Crystal, Space group, System, Functional, Remark, Result
amorphous Si61Al24Ca15 oxynitride with 16% N, -, -, r²SCAN+rVV10, a learned potential made the glass, optical relative permittivity ε_opt 2.62; static relative permittivity 6.64
Tl3SBr, #12, -, r²SCAN+rVV10, -, electron effective mass for density of states calculations 1.6 m₀; Nc at 300 K 4.9e+19 cm⁻³; energy offset of the second conduction band from the first 0.32 eV; effective hole mass 0.44 m₀; mh* (DOS) 0.67 m₀; effective density of states at the valence band edge at 300 K 1.4e+19 cm⁻³
bixbyite Dy2O3, -, "Cr dopant on a Dy site, 8a position with (x, y, z) = (0, 0, 0)", r²SCAN with HSE06 band edges, 4f levels left out, E(3+/2+) - E_VBM 0.53 eV; E_CBM - E(3+/2+) 4.96 eV; E(2+/+) - E_VBM 1.03 eV; E_CBM - E(2+/+) 4.45 eV; E(+/0) - E_VBM 1.77 eV; E_CBM - E(+/0) 3.72 eV
CoNi, R-3m, -, r²SCAN, -, "normalized volume derivative of the magnetic moment, (V/M)(dM/dV) 0.59; B 221 GPa"